First-principles data

[r²SCAN+rVV10] bilayer PtTe (remark: this method failed a lab check: work of separation): work of separation = 0.709 J m-2
[r2SCAN meta-GGA] AgInS₂ (silver indium sulfide) (Pna2₁, #33): mh* along a = 0.63 mₑ, hole mass along the b-axis = 1.9 mₑ, c-axis hole mass mh,c = 1.9 mₑ
[r²SCAN shifted to the HSE06 gap] SrAg₂O₂ (I4₁/amd, #141): refractive index for 589 nm light polarised normal to the c axis = 2.41, c-axis refractive index at 589 nm = 2.33
[r²SCAN+rVV10] C₁₂H₂AgBr₂N₄ (P1̄, #2): Vzz at the Ag nucleus = -13.5 ×10²¹ V/m², EFG asymmetry parameter η at the Ag site = 0.33
[r2SCAN meta-GGA] wurtz-kesterite Li₂ZnSnS₄: volume per atom = 21.4 A^3/atom
[r2SCAN meta-GGA] La₂Ni₃AuGa₄ (P4̄m2, #115): Au 5d orbital occupancy per atom = 9.5, occupied Au 5d band center relative to the Fermi level = -5.26 eV, Ga 4s orbital occupancy per atom = 1.2, occupied Ga 4s band center relative to the Fermi level = -6.48 eV, Ga 4p orbital occupancy per atom = 2.3, occupied Ga 4p band center relative to the Fermi level = -2.75 eV
[r2SCAN meta-GGA] Y₂CoRuZn (Imm2, #44): formation energy per atom = -0.28 eV atom⁻¹
[r2SCAN meta-GGA] Zn₃S₂Se (R3m, #160): computed bandgap energy = 2.12 eV
[r²SCAN+rVV10] Ag₂HgAuCl₆ (P1, #1): energy above the convex hull = 59 meV per atom, E_coh = 2.48 eV atom⁻¹, crystallographic density Dx = 5.58 g/cm³, formation energy with SOC = -0.598 eV atom⁻¹
[r²SCAN+rVV10] ZnRh₂SiS₆ (Cm, #8): computed smallest direct band-gap energy Eg,dir = 1.10 eV
[r²SCAN+rVV10] LaZnGeBr (R-3m): average electron effective mass = 0.60 mₑ
[r²SCAN+rVV10] glassy gallium germanium tungsten zinc oxide (Ge/(Ga+Ge+W+Zn) = 0.3, W/(Ga+Ge+W+Zn) = 0.2, Zn/(Ga+Ge+W+Zn) = 0.2) (remark: a learned potential made the glass; this method failed its lab check; its conductivities tend to be low): κAF at 100 K = 0.343 W/m-K, κAF at 150 K = 0.439 W/m-K, κAF at 200 K = 0.499 W/m-K, κAF at 250 K = 0.541 W/m-K, κAF at 400 K = 0.612 W/m-K, κAF at 500 K = 0.636 W/m-K